{"compound": "Sn2Te3", "space_group": "R-3m, No. 166", "system": "+3.6% (0001) biaxial strain, out-of-plane dimension fixed", "method": "DFT-r2SCAN", "computed band gap [eV]": 0.00}
{"compound": "MgPdZn3", "space_group": "P21/m, No. 11", "method": "DFT-r2SCAN", "bulk modulus B0 [GPa]": 85}
{"compound": "AlSiO3", "space_group": "P-31m", "system": "+1% uniaxial strain along [1-100]", "method": "HSE06+BSE", "remark": "doubtful: the reference from which the result counts may be unsound", "exciton binding energy (lowest direct state) [eV]": 1.189}
{"compound": "Cu3PSe2S2", "space_group": "Pmn21, No. 31", "method": "DFT-r2SCAN", "phonon cutoff frequency [cm-1]": 439, "highest zone-center longitudinal optical phonon frequency [cm-1]": 434, "first moment of the normalized phonon density of states [cm-1]": 194, "Debye temperature from the mean lattice vibrational frequency [K]": 373, "maximum phonon gap [cm-1]": 66, "zero-point vibrational energy [meV atom⁻¹]": 36.1}